Calculated properties

## tetragonal Br4Np (I41/amd), (100)-plane biaxial strain: +1.5%
DFT-PBEsol results
volume: 30.5 Å³/atom

## HfTiSi4 (Amm2)
DFT-r2SCAN results
states at the Fermi level per eV per atom of its element (Hf 5d): 0.27
states at the Fermi level per eV per atom of its element (Ti 3d): 0.52
states at the Fermi level per eV per atom of its element (Si 3p): 0.065

## orthorhombic F4KSm (Pnma)
DFT-r2SCAN results
rms displacement along one axis at 298 K (K): 0.112 Å
rms displacement along one axis at 298 K (Sm): 0.073 Å
rms displacement along one axis at 298 K (F): 0.100 Å

## a-HfO2–largely disordered WY interface, with 2 interfacial O atoms per nm²
DFT-r2SCAN results
remark: a learned potential made the glass
work function of the parted electrode: 3.095 eV
unrelaxed work of separation: 4.178 J/m²

## delta-CsPbI3 (Pnma)
r²SCAN+rVV10 results
bulk over shear modulus: 2.04
longitudinal sound speed: 2.21 km/s
transverse sound speed: 1.20 km/s
mean sound speed: 1.34 km/s
Debye temperature: 113 K
minimum lattice thermal conductivity: 0.20 W/(m K)

## orthorhombic Pd3Si2Sr (Imma)
DFT-r2SCAN results
states at the Fermi level: 0.48 per eV per atom

## rhombohedral CdGa36P36S (R3), nonmagnetic calculation
r²SCANh results
calculated band gap: 2.32 eV

## Fe5Ni (P4/mmm)
r²SCAN+rVV10 results
remark: not the ground state
density of states within about 0.2 eV of the Fermi level: 0.692 states/eV per atom
spin polarisation near the Fermi level: -61.84 %
largest spin moment on one atom: 2.824 μB